Calculated properties

r²SCAN+rVV10 gives La3SnO in C2/m, monoclinic an electrons per atom (filled shells, Sn 5p) of 3.0, a band centre from the Fermi level (filled shells, Sn 5p) of -1.68 eV, an electrons per atom (filled shells, O 2p) of 4.7 and a band centre from the Fermi level (filled shells, O 2p) of -5.33 eV.
r²SCAN+U predicts that Co3Cr3Sb2O16 in P1, triclinic has an electrons per atom (filled shells, Sb 5p) of 1.0, a band centre from the valence band top (filled shells, Sb 5p) of -5.52 eV, an electrons per atom (filled shells, O 2p) of 4.9 and a band centre from the valence band top (filled shells, O 2p) of -3.38 eV.
r²SCAN gives PdAuIn2 in P-3m1, trigonal an electrons per atom (filled shells, In 5p) of 1.9 and a band centre from the Fermi level (filled shells, In 5p) of -3.38 eV.
r²SCAN gives Ba5Pd2O9 in P321 an electrons per atom (filled shells, Ba 5p) of 5.8, a band centre from the valence band top (filled shells, Ba 5p) of -11.22 eV, an electrons per atom (filled shells, Pd 4d) of 8.0, a band centre from the valence band top (filled shells, Pd 4d) of -3.81 eV, an electrons per atom (filled shells, O 2p) of 5.2 and a band centre from the valence band top (filled shells, O 2p) of -2.12 eV.
r²SCAN gives La3MnIn3Ge2 in P-62m, hexagonal an electrons per atom (filled shells, In 5s) of 1.1, a band centre from the Fermi level (filled shells, In 5s) of -5.78 eV, an electrons per atom (filled shells, In 5p) of 2.1, a band centre from the Fermi level (filled shells, In 5p) of -2.73 eV, an electrons per atom (filled shells, Ge 4s) of 1.3 and a band centre from the Fermi level (filled shells, Ge 4s) of -8.40 eV.
r²SCAN predicts that MnPt8Zn2 in C2/m, monoclinic has an electrons per atom (filled shells, Mn 3d) of 5.5, a band centre from the Fermi level (filled shells, Mn 3d) of -3.01 eV, an electrons per atom (filled shells, Pt 5d) of 9.1, a band centre from the Fermi level (filled shells, Pt 5d) of -3.36 eV, an electrons per atom (filled shells, Zn 3d) of 10 and a band centre from the Fermi level (filled shells, Zn 3d) of -7.33 eV.
r²SCAN predicts that Pd21Ge8 in I4_1/a, tetragonal has an electrons per atom (filled shells, Pd 4d) of 9.3, a band centre from the Fermi level (filled shells, Pd 4d) of -3.11 eV, an electrons per atom (filled shells, Ge 4s) of 1.4, a band centre from the Fermi level (filled shells, Ge 4s) of -9.52 eV, an electrons per atom (filled shells, Ge 4p) of 2.7 and a band centre from the Fermi level (filled shells, Ge 4p) of -4.39 eV.
r²SCAN gives Ni6GaAl2 in P-3m1, trigonal an electrons per atom (filled shells, Ni 3d) of 8.9, a band centre from the Fermi level (filled shells, Ni 3d) of -2.00 eV, an electrons per atom (filled shells, Ga 4s) of 1.1, a band centre from the Fermi level (filled shells, Ga 4s) of -7.96 eV, an electrons per atom (filled shells, Ga 4p) of 2.5 and a band centre from the Fermi level (filled shells, Ga 4p) of -4.82 eV.
r²SCAN gives SrPd4In6 in I-42m, tetragonal an electrons per atom (filled shells, Pd 4d) of 9.3, a band centre from the Fermi level (filled shells, Pd 4d) of -3.21 eV, an electrons per atom (filled shells, In 5s) of 1.2, a band centre from the Fermi level (filled shells, In 5s) of -5.32 eV, an electrons per atom (filled shells, In 5p) of 2.0 and a band centre from the Fermi level (filled shells, In 5p) of -2.69 eV.
r²SCAN predicts that Ca2MgPd3As4 in P-4m2, tetragonal has an electrons per atom (filled shells, Pd 4d) of 9.3, a band centre from the Fermi level (filled shells, Pd 4d) of -3.46 eV, an electrons per atom (filled shells, As 4s) of 1.7, a band centre from the Fermi level (filled shells, As 4s) of -11.26 eV, an electrons per atom (filled shells, As 4p) of 4.0 and a band centre from the Fermi level (filled shells, As 4p) of -3.53 eV.
r²SCAN gives TiMo7 in R-3m, rhombohedral an electrons per atom (filled shells, Ti 3d) of 2.8, a band centre from the Fermi level (filled shells, Ti 3d) of -1.74 eV, an electrons per atom (filled shells, Mo 4d) of 5.2 and a band centre from the Fermi level (filled shells, Mo 4d) of -2.65 eV.
r²SCAN+rVV10 gives C14H12O2Se in C2/c, monoclinic an electrons per atom (filled shells, C 2p) of 2.9, a band centre from the valence band top (filled shells, C 2p) of -4.46 eV, an electrons per atom (filled shells, H 1s) of 0.7, a band centre from the valence band top (filled shells, H 1s) of -5.47 eV, an electrons per atom (filled shells, O 2p) of 4.7 and a band centre from the valence band top (filled shells, O 2p) of -2.52 eV.
r²SCAN predicts that Hf3NiPd3As4 in Pm, monoclinic has an electrons per atom (filled shells, Hf 5d) of 3.1, a band centre from the Fermi level (filled shells, Hf 5d) of -3.30 eV, an electrons per atom (filled shells, Ni 3d) of 8.9, a band centre from the Fermi level (filled shells, Ni 3d) of -2.10 eV, an electrons per atom (filled shells, Pd 4d) of 9.2 and a band centre from the Fermi level (filled shells, Pd 4d) of -3.95 eV.
r²SCAN+U predicts that CrO(PO4) in Cc has an electrons per atom (filled shells, Cr 3d) of 3.9, a band centre from the valence band top (filled shells, Cr 3d) of -4.17 eV, an electrons per atom (filled shells, P 3p) of 1.0, a band centre from the valence band top (filled shells, P 3p) of -5.51 eV, an electrons per atom (filled shells, O 2p) of 4.8 and a band centre from the valence band top (filled shells, O 2p) of -3.37 eV.
r²SCAN gives double perovskite Ba2YbTaO6 an electrons per atom (filled shells, Ba 5p) of 5.9, a band centre from the valence band top (filled shells, Ba 5p) of -11.27 eV, an electrons per atom (filled shells, Yb 5d) of 1.4, a band centre from the valence band top (filled shells, Yb 5d) of -3.13 eV, an electrons per atom (filled shells, Yb 4f) of 13 and a band centre from the valence band top (filled shells, Yb 4f) of -1.32 eV.
r²SCAN+rVV10 gives C32H26N2 in P-1 an electrons per atom (filled shells, C 2p) of 2.9, a band centre from the valence band top (filled shells, C 2p) of -4.65 eV, an electrons per atom (filled shells, H 1s) of 0.7, a band centre from the valence band top (filled shells, H 1s) of -5.74 eV, an electrons per atom (filled shells, N 2p) of 3.4 and a band centre from the valence band top (filled shells, N 2p) of -3.68 eV.
r²SCAN gives TiMnFeSn in F-43m, cubic an electrons per atom (filled shells, Ti 3d) of 3.0, a band centre from the Fermi level (filled shells, Ti 3d) of -1.86 eV, an electrons per atom (filled shells, Mn 3d) of 5.7, a band centre from the Fermi level (filled shells, Mn 3d) of -3.05 eV, an electrons per atom (filled shells, Fe 3d) of 6.8 and a band centre from the Fermi level (filled shells, Fe 3d) of -2.74 eV.
r²SCAN+rVV10 predicts that C14H26N2O12Zn in P-1 has an electrons per atom (filled shells, C 2p) of 2.7, a band centre from the valence band top (filled shells, C 2p) of -4.75 eV, an electrons per atom (filled shells, O 2p) of 4.9 and a band centre from the valence band top (filled shells, O 2p) of -3.39 eV.
r²SCAN+rVV10 gives C14H16F2N2O3 in P-1 an electrons per atom (filled shells, N 2p) of 3.2, a band centre from the valence band top (filled shells, N 2p) of -5.29 eV, an electrons per atom (filled shells, F 2p) of 5.2 and a band centre from the valence band top (filled shells, F 2p) of -6.83 eV.
r²SCAN gives Ti6SnBi2 in P-62m, hexagonal an electrons per atom (filled shells, Bi 6s) of 1.6, a band centre from the Fermi level (filled shells, Bi 6s) of -12.14 eV, an electrons per atom (filled shells, Bi 6p) of 3.8 and a band centre from the Fermi level (filled shells, Bi 6p) of -3.85 eV.
r²SCAN predicts that YHgTl in P-3m1 has an electrons per atom (filled shells, Y 4d) of 2.2, a band centre from the Fermi level (filled shells, Y 4d) of -2.35 eV, an electrons per atom (filled shells, Hg 5d) of 9.9, a band centre from the Fermi level (filled shells, Hg 5d) of -8.01 eV, an electrons per atom (filled shells, Tl 6s) of 1.3 and a band centre from the Fermi level (filled shells, Tl 6s) of -7.24 eV.
r²SCAN predicts that MgRuB4 in Pbam, orthorhombic has an electrons per atom (filled shells, Ru 4d) of 7.1, a band centre from the Fermi level (filled shells, Ru 4d) of -3.49 eV, an electrons per atom (filled shells, B 2p) of 2.7 and a band centre from the Fermi level (filled shells, B 2p) of -4.79 eV.
r²SCAN gives Ti2Pd8As in Immm, orthorhombic an electrons per atom (filled shells, As 4p) of 3.5 and a band centre from the Fermi level (filled shells, As 4p) of -5.13 eV.
r²SCAN gives ScZn17Al in R3m an electrons per atom (filled shells, Sc 3d) of 2.4, a band centre from the Fermi level (filled shells, Sc 3d) of -1.58 eV, an electrons per atom (filled shells, Zn 3d) of 10, a band centre from the Fermi level (filled shells, Zn 3d) of -7.96 eV, an electrons per atom (filled shells, Al 3p) of 3.3 and a band centre from the Fermi level (filled shells, Al 3p) of -3.56 eV.